orthorhombic Re₅Ga (space group Cmmm), lattice parameters set to Mn₅Ga values | optB86b-vdW | near-Fermi-level density of states (DOS, window half-width ≈ 0.2 eV) 0.585 states/eV per atom
tetragonal ScNb₂Si (space group P4/mmm), lattice parameters set to ScNb₂Al values | LDA (VWN) | near-Fermi-level density of states (DOS, window half-width ≈ 0.2 eV) 0.882 states/eV per atom
orthorhombic WB, uniaxial strain ε = +0.8% along [010] | DFT-PBEsol | near-Fermi-level density of states (DOS, window half-width ≈ 0.2 eV) 0.408 states/eV per atom | ⟨vF⟩ 6.537 10⁵ m/s | energy relative to the unstrained structure 0.768 meV/atom | uniaxial stress (tension positive) 2.750 GPa
Mo3Co3Cu (space group R3m), at 4 GPa | DFT-PBEsol | near-Fermi-level density of states (DOS, window half-width ≈ 0.2 eV) 1.073 states/eV per atom | spin polarization ratio near the Fermi energy -3.82 % | highest spin magnetic moment among all atomic sites 0.797 μ_B
Ba2GaAl (space group R3m), +1.5% biaxial strain in the (0001) plane | DFT (r2SCAN) | near-Fermi-level density of states (DOS, window half-width ≈ 0.2 eV) 0.467 states/eV per atom | energy relative to the unstrained structure 3.765 meV/atom | mean in-plane stress σ∥ (positive = tensile) 0.959 GPa
Si5CSn4 (space group R3m), -0.5% biaxial strain in the (11-20) plane | DFT (r2SCAN) | near-Fermi-level density of states (DOS, window half-width ≈ 0.2 eV) 0.060 states/eV per atom | energy relative to the unstrained structure 0.648 meV/atom | mean in-plane stress σ∥ (positive = tensile) -0.835 GPa
CsCl-type RuAl, under biaxial strain of +0.8% in the (110) plane | HISS+SOC | near-Fermi-level density of states (DOS, window half-width ≈ 0.2 eV) 0.567 states/eV per atom | ⟨vF⟩ 6.850 10⁵ m/s | energy relative to the unstrained structure 2.239 meV/atom | mean in-plane stress σ∥ (positive = tensile) 3.424 GPa
monoclinic BaAgBr₆ (space group C2/m) | hybrid DFT (HSE06) | near-Fermi-level density of states (DOS, window half-width ≈ 0.2 eV) 0.216 states/eV per atom
VPt (space group P4/mmm), +2% biaxial strain in the (001) plane | DFT (LDA) | near-Fermi-level density of states (DOS, window half-width ≈ 0.2 eV) 0.838 states/eV per atom | ⟨vF⟩ 3.862 10⁵ m/s
monoclinic ZrSnSSe₃ (space group Cm) | r2SCAN+D3(BJ)-ATM | near-Fermi-level density of states (DOS, window half-width ≈ 0.2 eV) 0.141 states/eV per atom
tetragonal MgCuSTe (space group P4/mmm), under 4.5 GPa pressure | HSE12s | near-Fermi-level density of states (DOS, window half-width ≈ 0.2 eV) 0.290 states/eV per atom | ⟨vF⟩ 6.222 10⁵ m/s
SrSb (space group Immm) | optB88-vdW | near-Fermi-level density of states (DOS, window half-width ≈ 0.2 eV) 0.283 states/eV per atom | ⟨vF⟩ 3.976 10⁵ m/s
TaRu4CN4 (space group P3m1) | DFT (r2SCAN) | near-Fermi-level density of states (DOS, window half-width ≈ 0.2 eV) 0.780 states/eV per atom
orthorhombic ordered Mn₂In₀.₅Al₀.₅ (space group Cmmm) | DFT (r2SCAN) | near-Fermi-level density of states (DOS, window half-width ≈ 0.2 eV) 0.927 states/eV per atom
hexagonal Ta₂N (space group P6₃/mmc), lattice parameters set to Mo₂N values | DFT-PBEsol | near-Fermi-level density of states (DOS, window half-width ≈ 0.2 eV) 0.426 states/eV per atom
W2GaC (space group R3m) | HISS | near-Fermi-level density of states (DOS, window half-width ≈ 0.2 eV) 0.443 states/eV per atom | ⟨vF⟩ 6.160 10⁵ m/s
Ga3AlAsBi3 (space group Pmm2), on the lattice of Ga3AlAsSb3 | DFT-PBEsol | near-Fermi-level density of states (DOS, window half-width ≈ 0.2 eV) 0.035 states/eV per atom
tetragonal NbAg₄ (space group I4/m), -3% biaxial strain parallel to (001), zero out-of-plane strain | DFT-PBEsol | near-Fermi-level density of states (DOS, window half-width ≈ 0.2 eV) 0.845 states/eV per atom | energy relative to the unstrained structure 30.79 meV/atom | mean in-plane stress σ∥ (positive = tensile) -10.93 GPa
AgCu2GaTe4 (space group I-42m), -1% biaxial strain in the (001) plane | DFT (r2SCAN) | near-Fermi-level density of states (DOS, window half-width ≈ 0.2 eV) 0.615 states/eV per atom | energy relative to the unstrained structure 0.915 meV/atom | mean in-plane stress σ∥ (positive = tensile) -0.405 GPa
monoclinic ordered Mg₀.₂₅Cd₀.₇₅Te (space group C2/m) | DFT (LDA) | near-Fermi-level density of states (DOS, window half-width ≈ 0.2 eV) 0.394 states/eV per atom
hexagonal Ca₂PtAuP₂ (space group P-6m2) | DFT (LDA) | near-Fermi-level density of states (DOS, window half-width ≈ 0.2 eV) 0.283 states/eV per atom
monoclinic Ta₃NbCN₃ (space group Pm) | hybrid DFT (HSE06) | near-Fermi-level density of states (DOS, window half-width ≈ 0.2 eV) 0.354 states/eV per atom
Zr2Sn (space group Pnma), (001) surface, 18.2 Å film | DFT (r2SCAN) | near-Fermi-level density of states (DOS, window half-width ≈ 0.2 eV) 0.858 states/eV per atom
cubic Cr₃Al (space group Pm-3n), lattice parameters set to Cr₃Si values | DFT-PBEsol | near-Fermi-level density of states (DOS, window half-width ≈ 0.2 eV) 0.647 states/eV per atom | highest spin magnetic moment among all atomic sites 0.000 μ_B